Simulation summary

r2SCAN meta-GGA run on Mg4Pd3Zn (R-3m, rhombohedral) finished: cell volume (hexagonal axes) = 385.3 Å³, number of atoms in the cell = 24, volume per atom = 16.05 Å³
r2SCAN meta-GGA run on GdHgSb2 (C222_1, orthorhombic) finished: cell volume (Z = 4) = 438.9 Å³
PBEsol+D3(BJ)-ATM run on Hf3Si2N (P-3m1, trigonal) finished: cell volume (6 atoms) = 93.06 Å³
PET-OMat-S (machine-learned potential) run on MgNi2P2 (Fmmm) finished: cell volume (Z = 4) = 267.9 Å³
PET-MAD-S 1.6 (machine-learned potential) run on ordered AlP0.6As0.4 (R3m, rhombohedral) finished: cell volume (hexagonal axes, 30 atoms) = 643.7 Å³, volume per atom = 21.46 Å³
r2SCAN meta-GGA run on Nb2BAs (P6_3/mmc, hexagonal) finished: cell volume (Z = 2) = 119.2 Å³, volume per atom = 14.90 Å³
SevenNet-0 (machine-learned potential) run on CoMn2NbO6 (P1, triclinic) finished: cell volume (10 atoms) = 116.0 Å³
r2SCAN+rVV10 run on C14H13BrO3 (P-1, triclinic) finished: cell volume (Z = 2) = 610.1 Å³
r2SCAN meta-GGA run on RbLa3O5 (P6_3mc, hexagonal) finished: cell volume (18 atoms) = 330.5 Å³
rev-vdW-DF2 run on 1T-palladium diselenide finished: cell volume = 59.65 Å³, number of formula units Z = 1
r2SCAN+rVV10 run on CaLa2Se4 (Cmcm, orthorhombic) finished: cell volume (Z = 4) = 842.5 Å³
r2SCAN meta-GGA run on Th2CuC2 (I4/mmm, tetragonal) finished: cell volume = 179.5 Å³, number of atoms in the cell = 10, volume per atom = 17.95 Å³